First-principles data

Formula  Symmetry  Functional  Remark  Result
Ca3Au8Si3  C2/m  r2SCAN  -  energy above hull 44 meV/atom; cohesive energy 3.94 eV/atom; states at Fermi level 0.35 per eV per atom; unenhanced Sommerfeld coefficient 11.6 mJ/(mol K²); density 10.86 g/cm³; formation energy with spin-orbit coupling -0.551 eV/atom
CuAl3Se5  P1  r2SCAN  -  vibrational entropy (50 K) 36.0 J/(mol K); vibrational entropy (100 K) 102.6 J/(mol K); vibrational entropy (200 K) 211.5 J/(mol K); vibrational entropy (298 K) 288.9 J/(mol K); vibrational entropy (600 K) 437.4 J/(mol K); vibrational entropy (1000 K) 550.8 J/(mol K)
SrPdSi  P213  r2SCAN  -  energy above hull 0.0 meV/atom; cohesive energy 4.33 eV/atom; states at Fermi level 0.20 per eV per atom; unenhanced Sommerfeld coefficient 1.41 mJ/(mol K²); density 5.31 g/cm³
Ce4FeBi2  I4/mmm  r²SCAN+rVV10  -  energy above hull 0.0 meV/atom; cohesive energy 4.58 eV/atom; states at Fermi level 0.82 per eV per atom; unenhanced Sommerfeld coefficient 13.44 mJ/(mol K²); density 8.43 g/cm³; formation energy with spin-orbit coupling -0.651 eV/atom
Ni4TiGeO8  F-43m  r²SCAN+U  -  vibrational entropy (50 K) 7 J/(mol K); vibrational entropy (100 K) 42 J/(mol K); vibrational entropy (200 K) 143 J/(mol K); vibrational entropy (298 K) 237 J/(mol K); vibrational entropy (600 K) 444 J/(mol K); vibrational entropy (1000 K) 613 J/(mol K)
Ti2V4Al3  C2/m  r2SCAN  -  energy above hull 90 meV/atom; cohesive energy 4.56 eV/atom; states at Fermi level 0.65 per eV per atom; unenhanced Sommerfeld coefficient 13.68 mJ/(mol K²); density 4.61 g/cm³
SrMn4P2  Cmmm  r2SCAN  -  energy above hull 95 meV/atom; cohesive energy 3.69 eV/atom; states at Fermi level 0.38 per eV per atom; unenhanced Sommerfeld coefficient 6.37 mJ/(mol K²); density 5.07 g/cm³
Ti6AuBi  Pm-3  r2SCAN  -  energy above hull 16 meV/atom; cohesive energy 4.50 eV/atom; states at Fermi level 0.72 per eV per atom; unenhanced Sommerfeld coefficient 13.60 mJ/(mol K²); density 8.22 g/cm³; formation energy with spin-orbit coupling -0.274 eV/atom
La2MnCo3As4  P-4m2  r2SCAN  -  energy above hull 100 meV/atom; cohesive energy 4.45 eV/atom; states at Fermi level 0.37 per eV per atom; unenhanced Sommerfeld coefficient 8.7 mJ/(mol K²); density 7.63 g/cm³
Y3MnO6  Cmc21  r²SCAN+U  -  isochoric heat capacity (50 K) 26 J/(mol K); isochoric heat capacity (100 K) 81 J/(mol K); isochoric heat capacity (200 K) 161 J/(mol K); isochoric heat capacity (298 K) 200 J/(mol K); isochoric heat capacity (600 K) 235 J/(mol K); isochoric heat capacity (1000 K) 244 J/(mol K)
MgHf2Zr3  P4/mmm  r2SCAN  -  energy above hull 51 meV/atom; cohesive energy 5.22 eV/atom; states at Fermi level 1.05 per eV per atom; unenhanced Sommerfeld coefficient 14.76 mJ/(mol K²); density 7.88 g/cm³; formation energy with spin-orbit coupling 0.023 eV/atom
Cu2BeGeSe4  I-4  r²SCAN, harmonic  -  ratio of the lowest phonon gap's upper edge to its lower (1 if there is no gap) by r2SCAN 1.22; zero-point energy by r2SCAN 35.8 meV per atom; vibrational entropy at 298 K by r2SCAN 261.6 J/(mol K)
ordered Hf0.5Ti0.5Au3  C2/m  r2SCAN  -  energy above hull 78 meV/atom; cohesive energy 4.32 eV/atom; states at Fermi level 0.44 per eV per atom; unenhanced Sommerfeld coefficient 4.16 mJ/(mol K²); density 16.66 g/cm³; formation energy with spin-orbit coupling -0.404 eV/atom
Ti2CuAl3  R-3m  PBEsol+DMFT  -  electronic heat capacity coefficient γ 19.218 mJ/(mol K²)
amorphous Zn75Sn20In5 oxide  -  r²SCAN+rVV10  a learned potential made the glass  vibrational entropy at 300 K 2.73 k_B per atom; zero-point energy 60.1 meV/atom
Sr2SnSb4  P-4m2  r²SCAN+rVV10  -  energy above hull 63 meV/atom; cohesive energy 3.29 eV/atom; states at Fermi level 0.22 per eV per atom; unenhanced Sommerfeld coefficient 3.64 mJ/(mol K²); density 5.72 g/cm³; formation energy with spin-orbit coupling -0.649 eV/atom
CaLaPd2As2  P-3m1  r2SCAN  -  energy above hull 0.0 meV/atom; cohesive energy 4.57 eV/atom; states at Fermi level 0.24 per eV per atom; unenhanced Sommerfeld coefficient 3.36 mJ/(mol K²); density 6.85 g/cm³
CoAl  -  r2SCAN  -  volume change on forming from the elements -15.1 %; heat of formation -104.4 kJ/mol; energy above competing phases -48 kJ/mol; Young's modulus 284 GPa; bulk modulus 195 GPa; shear modulus 113 GPa
SrCuSb  I41md  r²SCAN+rVV10  -  energy above hull 59 meV/atom; cohesive energy 3.73 eV/atom; states at Fermi level 0.17 per eV per atom; unenhanced Sommerfeld coefficient 1.23 mJ/(mol K²); density 5.84 g/cm³; formation energy with spin-orbit coupling -0.770 eV/atom
Mn6ZnGaN2  Fm-3m  r2SCAN  -  energy above hull 1 meV/atom; cohesive energy 3.71 eV/atom; states at Fermi level 0.38 per eV per atom; unenhanced Sommerfeld coefficient 8.9 mJ/(mol K²); density 6.73 g/cm³
Sr2RhPtAl4  Amm2  r2SCAN  -  energy above hull 13 meV/atom; cohesive energy 4.42 eV/atom; states at Fermi level 0.44 per eV per atom; unenhanced Sommerfeld coefficient 8.32 mJ/(mol K²); density 5.42 g/cm³; formation energy with spin-orbit coupling -0.783 eV/atom
TaW3  P2/m  r2SCAN  -  vibrational entropy (50 K) 8.4 J/(mol K); vibrational entropy (100 K) 39.2 J/(mol K); vibrational entropy (200 K) 93.2 J/(mol K); vibrational entropy (298 K) 130.0 J/(mol K); vibrational entropy (600 K) 198.0 J/(mol K); vibrational entropy (1000 K) 248.4 J/(mol K)
CrZn7  Fm-3m  r2SCAN  -  energy above hull 41 meV/atom; cohesive energy 1.73 eV/atom; states at Fermi level 0.28 per eV per atom; unenhanced Sommerfeld coefficient 5.36 mJ/(mol K²); density 7.48 g/cm³
ordered Hf0.5Zr0.5C  P4/mmm  PET-OMAD-S (machine-learned potential)  -  entropy at 298.15 K 38.28 J/(mol K)